Computed values

At the HISS level, In5PAs2Sb2 (space group C2/m, #12) shows a conventional cell volume of 485.4 Å³ and a number of atoms in the cell of 20.

According to PET-OMAD-S (machine-learned potential), Cd5Be3Te8 (space group Cm, #8) has a cell volume of 932.5 Å³ and a number of atoms in the cell of 32.

At the PET-MAD-S 1.6 (machine-learned potential) level, Zr2Ti2CN (space group Cmmm) shows a cell volume V of 174.6 Å³ and a number of formula units Z of 2.

At the PET-OMAD-S (machine-learned potential) level, Al2In2NPAs2 (space group Aem2, #39) shows a unit cell volume (32 atoms) of 676.8 Å³.

At the MACE-MPA-0 (machine-learned potential) level, B4 magnesia shows a cell volume V of 48.44 Å³ and a number of formula units Z of 2.

At the N12 level, Hg4Se3S (space group Amm2) shows a volume of the conventional unit cell of 482.4 Å³ and a number of atoms in the cell of 16.

According to r2SCAN meta-GGA, DyHf4N6 (space group C2/m, #12) has a cell volume of 285.3 Å³ and a number of atoms in the cell of 22.

According to GGA-PBE, InScN2 (space group P3m1, #156) has a unit-cell volume of 61.81 Å³ and a number of formula units Z of 1.

According to PET-OMAD-S (machine-learned potential), WPd3 (space group I4/mmm, #139) has a unit cell volume (8 atoms) of 116.2 Å³ and a volume per atom of 14.53 Å³.

At the GGA-PBE level, Cs4EuSi2Te6 (space group P1, #1) shows a unit-cell volume of 568.9 Å³, a number of formula units Z of 1 and a volume per atom of 43.76 Å³.

At the PBE+D2 level, YScAl2N4 (space group Pmmm, #47) shows a unit cell volume of 89.08 Å³, a number of atoms in the cell of 8 and a volume per atom of 11.13 Å³.

According to r2SCAN meta-GGA, CsCoO2 (space group I-42d) has a cell volume (16 atoms) of 283.7 Å³.

At the r2SCAN meta-GGA level, Hf2InB (space group P63/mmc, #194) shows a volume of the conventional unit cell of 151.8 Å³ and a number of formula units Z of 2.

At the r2SCAN meta-GGA level, Mg3NiPt2In3 (space group P-62m, #189) shows a volume of the unit cell of 161.5 Å³ and a number of formula units Z of 1.

According to r²SCAN+rVV10, InGa4As5 (space group Imm2, #44) has a unit cell volume of 470.8 Å³, a number of formula units Z of 2 and a volume per atom of 23.54 Å³.

At the PET-OMat-S (machine-learned potential) level, Nb4ZnGeC2 (space group P-6m2) shows a volume of the unit cell (8 atoms) of 117.7 Å³ and a volume per atom of 14.71 Å³.

At the MACE-MPA-0 (machine-learned potential) level, CrCo2NiB4 (space group Pm, #6) shows a unit cell volume of 63.96 Å³, a number of formula units Z of 1 and a volume per atom of 7.995 Å³.

According to EAM (force field), Pd4Ag3Au (space group R-3m, #166) has a volume of the unit cell (hexagonal axes) of 376.5 Å³ and a number of formula units Z of 3.

According to GGA-PBEsol, SrCaAu2In2 (space group P-3m1) has a cell volume of 148.8 Å³, a number of formula units Z of 1 and a volume per atom of 24.80 Å³.

According to r2SCAN meta-GGA, CsLiRuF6 (space group P312, #149) has a unit-cell volume of 159.0 Å³, a number of atoms in the cell of 9 and a volume per atom of 17.67 Å³.

According to r2SCAN meta-GGA, HoYRu2B4 (space group Amm2) has a unit-cell volume (Z = 2) of 230.4 Å³.

According to r2SCAN meta-GGA, rock-salt GeS (space group Fm-3m) has a volume of the unit cell (Z = 4) of 155.8 Å³.

According to r2SCAN meta-GGA, TaAl2 (space group I41/amd) has a cell volume of 382.3 Å³ and a number of formula units Z of 8.

At the GGA-PBEsol level, AgAlF6 (space group R-3, #148) shows a volume of the conventional unit cell (hexagonal axes) of 289.5 Å³ and a number of atoms in the cell of 24.